First-principles data

Within PBEsol, Mg2Cd3STe4 in Imm2 is found to have a unit cell volume (20 atoms) of 631.0 Å³. Sr3Ni2Zn9 in Immm was studied in r²SCAN, where its unit cell volume (28 atoms) equals 542.6 Å³. Within LDA, AlGaN2 in P3m1, #156 is found to have a unit cell volume of 42.83 Å³ and a number of formula units Z of 1. Mg2In6Bi in C2/m was studied in r²SCAN, where its unit cell volume (18 atoms) equals 460.8 Å³. Pd3CoFe2 in P2/m, #10 was studied in EAM (force field), where its unit cell volume equals 79.64 Å³ and its number of atoms in the cell equals 6. In5AuLa in P4/mmm, #123 was studied in SevenNet-l3i5 (machine-learned potential), where its unit cell volume (Z = 1) equals 184.1 Å³. In2Ru2AcB in P4/mmm, #123 was studied in PBEsol, where its unit cell volume equals 113.3 Å³, its number of atoms in the cell equals 6 and its volume per atom equals 18.89 Å³. Within BEEF-vdW, TaYMgBaO6 in F-43m, #216 is found to have a unit cell volume (Z = 4) of 524.2 Å³ and a volume per atom of 13.10 Å³. Within PBE, Pb2MoO5 in C2/m is found to have a unit cell volume of 599.5 Å³, a number of formula units Z of 4 and a volume per atom of 18.73 Å³. Ti2MgN3 in P-3m1, #164 was studied in r²SCAN, where its unit cell volume (12 atoms) equals 115.9 Å³. CrMo2NbO6 in R3, #146 was studied in r²SCAN (remark: doubtful), where its unit cell volume (hexagonal axes, 30 atoms) equals 323.0 Å³ and its volume per atom equals 10.77 Å³. Within PET-OMAD-S+D3(BJ) (machine-learned potential), SrSe in P63/mmc, #194 is found to have a unit cell volume (Z = 2) of 115.6 Å³. Within r²SCAN, AlInHgTe4 in I-4, #82 is found to have a unit cell volume (Z = 2) of 488.8 Å³ and a volume per atom of 34.91 Å³. Within rigid-ion Morse (force field), ZrTiCa2O6 in P4/mcc, #124 is found to have a unit cell volume of 246.6 Å³ and a number of formula units Z of 2. WTa2 in P4/mmm, #123 was studied in PET-OMAD-S (machine-learned potential), where its unit cell volume equals 101.5 Å³ and its number of formula units Z equals 2. AuI2 in P-1, #2 was studied in r²SCAN+rVV10, where its unit cell volume (Z = 4) equals 409.2 Å³.